ZnRu3Si2 (P4/mmm) (under 12 GPa pressure) was studied in MS-PBEl, where its density of states within about 0.2 eV of the Fermi level equals 0.579 states/eV per atom. Within r2SCAN+rVV10, VTa2Te6 (C2/m) is found to have an electrons per atom (filled shells, Ta 5d) of 4.0, a band centre from the Fermi level (filled shells, Ta 5d) of -2.84 eV, an electrons per atom (filled shells, V 3d) of 3.9, a band centre from the Fermi level (filled shells, V 3d) of -1.39 eV, an electrons per atom (filled shells, Te 5s) of 1.8 and a band centre from the Fermi level (filled shells, Te 5s) of -11.31 eV. YH2(110) (Fm-3m) deposited on Ca4Bi2O(001) (I4/mmm) was studied in r2SCAN+rVV10 with HSE06 band edges (remark: this method failed a lab check: a barrier's change between two metals on one substrate), where its electron barrier equals 0.57 eV and its hole barrier equals 0.35 eV. The Cu self-interstitial (Cu(i)) in chalcopyrite copper indium selenide (growth conditions giving the lowest defect formation energy) was studied in r2SCAN with HSE06 band edges, where its formation energy with Fermi level in mid gap equals 0.98 eV. Within DFT (r2SCAN), ordered Ba0.2Sr0.8NbO3 (P4/mmm) is found to have an absorption of a small sphere in water (400 to 700 nm) of 13 μm²/μm³ and an absorption of a small sphere in water (700 to 1350 nm) of 52 μm²/μm³. Within DFT (r2SCAN), Al3Ni2Th (P6/mmm) is found to have a plasma frequency of 4.78 eV, a rms Fermi velocity of 5.87 ×10⁵ m/s, a resistivity times mean free path of 13.1 ×10⁻¹⁶ Ω m², a lowest plasma frequency of 4.28 eV, a highest plasma frequency of 5.01 eV and a resistivity times mean free path along best axis of 11.6 ×10⁻¹⁶ Ω m². Within DFT (r2SCAN), W5AlTa4 (P4/mmm) (remark: without LO-TO splitting) is found to have a highest zone-center phonon of 350 cm-1. BaMg3La2 (P4/mmm) was studied in PBEsol+SOC (remark: doubtful: it includes the strain energy of another functional's geometry), where its formation energy equals -0.06 eV/atom. Within DD-RSH-CAM, TiSi3C4 (P3m1) (under 2.5 GPa pressure) is found to have a calculated smallest direct gap of 2.224 eV. Within hybrid DFT (HSE06), a Zn-for-Zr substitution (ZnZr) in a-Zr0.3333O0.6667 (average over sites) (remark: this method missed its lab check; a learned potential made the glass; only 1 of 6 sites gave a value) is found to have a vertical level above valence band (charge -1 to 0) of -0.01 eV and a vertical level below conduction band (charge -1 to 0) of 5.15 eV. Within DFT (r2SCAN), ZnEuSi (P63/mmc) is found to have a calculated band gap of 0.00 eV. Gd3Lu13O24 (C2) was studied in hybrid DFT (HSE06), where its calculated least direct gap equals 5.23 eV. Bi3GaBa3 (Cmce) was studied in r2SCAN+rVV10 shifted to the HSE06 gap, where its refractive index at 589 nm (along a) equals 3.82, its refractive index at 589 nm (along b) equals 3.73 and its refractive index at 589 nm (along c) equals 3.95. Electrons in the conduction band of copper zinc tin sulphide (Cu2ZnSnS4) (P-42m) was studied in HSE06 + SOC, where its Seebeck coefficient at 900 K (doping 1e+18 per cm³) equals -498 μV/K, its Seebeck coefficient at 900 K (doping 1e+19 per cm³) equals -320 μV/K and its Seebeck coefficient at 900 K (doping 1e+20 per cm³) equals -147 μV/K. AlGaSb2(110) with an YRh5 overlayer was studied in r2SCAN with HSE06 band edges (remark: this method failed its lab check), where its electron barrier equals 0.50 eV and its hole barrier equals 0.35 eV. GaSi18As6 (P-31m) was studied in DFT (r2SCAN), where its magnetic moment equals 0.00 μB/atom. AlAg2Sr2 (Fdd2) was studied in DFT (r2SCAN), where its field gradient Vzz (Sr) equals 3.48 ×10²¹ V/m², its field gradient's asymmetry (Sr) equals 0.92, its quadrupole coupling size (Sr) equals 25.6 MHz, its highest NQR line (Sr) equals 3.96 MHz, its field gradient Vzz (Ag) equals -10.1 ×10²¹ V/m² and its field gradient's asymmetry (Ag) equals 0.84. MnNiCl4 (P2/m) was studied in r2SCAN+U+rVV10 shifted to the HSE06 gap, where its onset of direct absorption at 1 per μm equals 3.89 eV, its calculated onset above band gap equals 0.29 eV, its onset of direct absorption at 10 per μm equals 5.08 eV, its direct absorption at 589 nm equals 0.00 per μm and its efficiency of an ideal solar cell 0.5 μm thick by direct absorption equals 0.2 %. Within r2SCAN+rVV10, Ag6RhCl12 (R-3) is found to have a magnetic moment of 0.00 μB/atom. Holes in Ga2TiO5 (Cmcm) was studied in HSE06 + SOC, where its Seebeck coefficient at 300 K (doping 1e+18 per cm³) equals 650 μV/K, its Seebeck coefficient at 300 K (doping 1e+19 per cm³) equals 452 μV/K, its Seebeck coefficient at 300 K (doping 1e+20 per cm³) equals 257 μV/K and its Seebeck coefficient at 300 K (doping 1e+21 per cm³) equals 92 μV/K. Within DD-r2SCANH, a Sb-for-Te substitution (SbTe) (next to 1 Ba, 2 Ca and 3 Sr) in ordered Ba0.25Sr0.5Ca0.25Te (P2/m) (1/16 substitution) (remark: doubtful) is found to have a calculated widest gap near the Fermi level of 1.227 eV and a calculated gap between filled and empty levels of 1.227 eV. Pb(001) on a SnO2-terminated BaSnO3(001) substrate was studied in r2SCAN+rVV10 (remark: this method failed a lab check: a work of adhesion's change between two substrates), where its work of separation equals 0.960 J/m², its work of adhesion (at most twice the metal's surface energy) equals 0.933 J/m² and its contact angle equals 0 degrees. a-Si0.66Al0.34OxNy (N/(N+O) = 0.35) was studied in r2SCAN+rVV10 (remark: a learned potential made the glass), where its harmonic heat capacity (500 K) equals 0.979 J/(g K) and its harmonic heat capacity (600 K) equals 1.04 J/(g K). Within r2SCAN with HSE06 band edges, a S-for-P substitution (SP) in RuP3 (P-1) (Wyckoff position 2i (0.18, 0.05, 0.94), at the chemical potential limit that most favours the defect) (remark: further charges may be stable) is found to have a formation energy with Fermi level at valence band top (charge +1) of -0.62 eV and a formation energy with Fermi level at valence band top (charge 0) of 1.29 eV. Within DFT (r2SCAN), Au2Rb5I (I4/mcm) is found to have a field gradient Vzz (I) of 4.91 ×10²¹ V/m², a field gradient's asymmetry (I) of 0.00, a quadrupole coupling size (I) of 81.6 MHz and a highest NQR line (I) of 24.5 MHz. CuRh2Ca2Si3 (Amm2) was studied in DFT (r2SCAN), where its interband ε2 (0.5 eV) equals 39, its interband ε2 (0.75 eV) equals 32, its interband ε2 (1 eV) equals 27, its interband ε2 (1.25 eV) equals 26, its interband ε2 (1.5 eV) equals 25 and its interband ε2 (2 eV) equals 17. Ag6ZrF12 (R-3) was studied in DFT (r2SCAN), where its mean phonon frequency equals 179 cm-1, its Debye temperature of the mean phonon frequency equals 343 K, its widest phonon gap equals 96 cm-1, its zero point energy equals 33.3 meV/atom and its isochoric specific heat at 298 K equals 0.450 J/(g K). Within HSE06 + SOC, p-type carriers in PdNb2S6 (C2/m) is found to have a Seebeck coefficient at 600 K (doping 1e+18 per cm³) of -3 μV/K, a Seebeck coefficient at 600 K (doping 1e+19 per cm³) of 6 μV/K, a Seebeck coefficient at 600 K (doping 1e+20 per cm³) of 71 μV/K and a Seebeck coefficient at 600 K (doping 1e+21 per cm³) of 25 μV/K. Pd2MgCa (P4/mmm) was studied in DFT (r2SCAN), where its mean Bader charge (Ca) equals 1.30 e, its mean Bader charge (Mg) equals 1.55 e and its mean Bader charge (Pd) equals -1.42 e. Te2Se (P21/c) (temperature: 300, bands: hse06, carriers: holes, doping: 19) was studied in AMSET without the carriers' screening of phonons (r2SCAN's bands fitted to HSE06's, with spin-orbit coupling), where its Seebeck coefficient with 10¹⁹ holes per cm³ at 300 K by AMSET equals 327 μV/K, its peak power factor with holes at 300 K by AMSET equals 10.4 μW/(cm K²), its peak power factor with holes at 300 K by AMSET along the best axis equals 18.7 μW/(cm K²), its ratio of the best axis's peak power factor with holes at 300 K by AMSET to the worst axis's at that doping equals 30.1 and its peak figure of merit with holes at 300 K for an assumed lattice equals 0.25. wolframite-type ScTaO4 (P2/c) was studied in Boltzmann equation in r2SCAN, where its share of the lattice thermal conductivity that is tunnelling between modes at 300 K by the Boltzmann equation in r2SCAN equals 4.09 %, its ratio of the best direction's lattice thermal conductivity to the worst's at 300 K by the Boltzmann equation in r2SCAN equals 1.77, its lattice thermal conductivity in its worst direction at 300 K by the Boltzmann equation in r2SCAN equals 6.74 W/(m K), its mean width of the phonons, as a share of their frequency, in r2SCAN at 300 K equals 1.6 % and its mean lattice thermal conductivity in r2SCAN at 300 K equals 9.44 W/(m K). Within DFT (r2SCAN), Sc5Zn2Sn (I4/mcm) is found to have a field gradient Vzz (Zn) of -4.36 ×10²¹ V/m², a field gradient's asymmetry (Zn) of 0.78, a quadrupole coupling size (Zn) of 12.9 MHz, a highest NQR line (Zn) of 3.53 MHz, a field gradient Vzz (Sn) of -4.16 ×10²¹ V/m² and a field gradient's asymmetry (Sn) of 0.00.